Simulation summary

r²SCAN predicts that rhombohedral CuNiSeS in R3m has a volume dependence of the magnetic moment, ∂ln m/∂ln V of 3.56 and a bulk modulus B of 76.8 GPa.

r²SCAN predicts that hexagonal Gd-Ni-Al compound GdNiAl in P-62m has a volume dependence of the magnetic moment, ∂ln m/∂ln V of 0.13 and a bulk modulus B of 93.0 GPa.

r²SCAN predicts that tetragonal Ni-Pt compound Ni5Pt in P4/mmm has a volume dependence of the magnetic moment, ∂ln m/∂ln V of 0.84 and a bulk modulus B of 221 GPa.

r²SCAN gives TaCrP in Pnma a volume dependence of the magnetic moment, ∂ln m/∂ln V of 1.75 and a bulk modulus B of 232 GPa.

r²SCAN gives L21 Co2TaAl a volume dependence of the magnetic moment, ∂ln m/∂ln V of 1.12 and a bulk modulus B of 214 GPa.

r²SCAN gives PdPt2Cu in P4/mmm a volume dependence of the magnetic moment, ∂ln m/∂ln V of 9.46 and a bulk modulus B of 219 GPa.

r²SCAN gives hexagonal Mn4GeC2As in P-6m2 a volume dependence of the magnetic moment, ∂ln m/∂ln V of 1.47 and a bulk modulus B of 153 GPa.

r2SCAN+U predicts that Ni3O4 in Fd-3m has a volume dependence of the magnetic moment, ∂ln m/∂ln V of 0.67 and a bulk modulus B of 198 GPa.

r²SCAN predicts that hexagonal scandium iron germanide (ScFe6Ge6) in P6/mmm has a volume dependence of the magnetic moment, ∂ln m/∂ln V of 0.88 and a bulk modulus B of 133 GPa.

r²SCAN predicts that tetragonal lanthanum nickel palladium nitride (La2NiPdN) in P4/mmm has a volume dependence of the magnetic moment, ∂ln m/∂ln V of 3.20 and a bulk modulus B of 102 GPa.

r²SCAN gives orthorhombic Hf-Fe-Ir compound Hf4Fe3Ir in Pmmm a volume dependence of the magnetic moment, ∂ln m/∂ln V of 2.35 and a bulk modulus B of 172 GPa.

r2SCAN+U predicts that CuMnCrO4 in Imma has a volume dependence of the magnetic moment, ∂ln m/∂ln V of 0.70 and a bulk modulus B of 177 GPa.

r²SCAN predicts that tetragonal calcium cobalt copper germanide (Ca2CoCu3Ge4) in P-4m2 has a volume dependence of the magnetic moment, ∂ln m/∂ln V of 1.11 and a bulk modulus B of 85.8 GPa.

r2SCAN+U gives Sr2NiRhO6 in P21/c a volume dependence of the magnetic moment, ∂ln m/∂ln V of 0.23 and a bulk modulus B of 147 GPa.

r²SCAN gives La5Sn3S in P63/mcm a volume dependence of the magnetic moment, ∂ln m/∂ln V of 0.38 and a bulk modulus B of 56.2 GPa.

r²SCAN gives hexagonal Y-Cu compound Y7Cu3 in P6_3mc a volume dependence of the magnetic moment, ∂ln m/∂ln V of 0.28 and a bulk modulus B of 52.6 GPa.